Computed values

Crystal	Symmetry	Theory	Interband ε_2 averaged over 800–2500 nm
Mn2CoZn	P4mm	r²SCAN	21
cubic MgPdAgAl	F-43m, #216	r²SCAN	5.5
rhombohedral Y4RuCu2In	R-3m, #166	r²SCAN	36
Zr4AlGeC2	P-6m2	r²SCAN	28
tetragonal TaV5Ir2	P-4m2, #115	r²SCAN	60
hexagonal YRhGe	P-62m, #189	r²SCAN	25
orthorhombic TaGa2	Cmcm, #63	r²SCAN	22
monoclinic MgZrAu4	C2/m, #12	r²SCAN	22